First-principles data

compound; symmetry; method; result
USr3S6; R-3c; r2SCAN+rVV10; "phonon cut-off frequency ν_max 377 1/cm; average phonon wavenumber 171 1/cm; T_D derived from the average phonon frequency 328 K; widest gap in the phonon density of states 63 1/cm; E_ZPE 31.8 meV atom⁻¹; constant-volume specific heat (Cv, 298 K) 0.336 kJ/(kg K)"
PdTl2Cl6; Fm-3m; r2SCAN+rVV10; "phonon cut-off frequency ν_max 353 1/cm; highest Γ-point LO phonon wavenumber 351 1/cm; average phonon wavenumber 148 1/cm; T_D derived from the average phonon frequency 284 K; widest gap in the phonon density of states 92 1/cm; E_ZPE 27.5 meV atom⁻¹"
NZP-type KZr2P3O12; -; DFT-r2SCAN; "phonon cut-off frequency ν_max 1227 1/cm; highest Γ-point LO phonon wavenumber 1227 1/cm; average phonon wavenumber 471 1/cm; T_D derived from the average phonon frequency 904 K; widest gap in the phonon density of states 352 1/cm; E_ZPE 87.6 meV atom⁻¹"
Zn3MnSe4; P-43m; DFT-r2SCAN; "phonon cut-off frequency ν_max 248 1/cm; highest Γ-point LO phonon wavenumber 246 1/cm; average phonon wavenumber 152 1/cm; T_D derived from the average phonon frequency 292 K; widest gap in the phonon density of states 0 1/cm; E_ZPE 28.3 meV atom⁻¹"
Gd2B4O9; P-1; DFT-r2SCAN; "phonon cut-off frequency ν_max 1419 1/cm; highest Γ-point LO phonon wavenumber 1419 1/cm; average phonon wavenumber 578 1/cm; T_D derived from the average phonon frequency 1109 K; widest gap in the phonon density of states 41 1/cm; E_ZPE 107.5 meV atom⁻¹"
LiNO3; R-3c; DFT-r2SCAN; "phonon cut-off frequency ν_max 1501 1/cm; highest Γ-point LO phonon wavenumber 1501 1/cm; average phonon wavenumber 551 1/cm; T_D derived from the average phonon frequency 1056 K; widest gap in the phonon density of states 292 1/cm; E_ZPE 102.4 meV atom⁻¹"
Hf3GeN2; P63/mmc; DFT-r2SCAN; "phonon cut-off frequency ν_max 538 1/cm; average phonon wavenumber 260 1/cm; T_D derived from the average phonon frequency 500 K; widest gap in the phonon density of states 223 1/cm; E_ZPE 48.4 meV atom⁻¹; constant-volume specific heat (Cv, 298 K) 0.199 kJ/(kg K)"
wurtz-stannite GaCd2AgSe4; -; r2SCAN+rVV10; "phonon cut-off frequency ν_max 260 1/cm; highest Γ-point LO phonon wavenumber 260 1/cm; average phonon wavenumber 132 1/cm; T_D derived from the average phonon frequency 253 K; widest gap in the phonon density of states 27 1/cm; E_ZPE 24.5 meV atom⁻¹"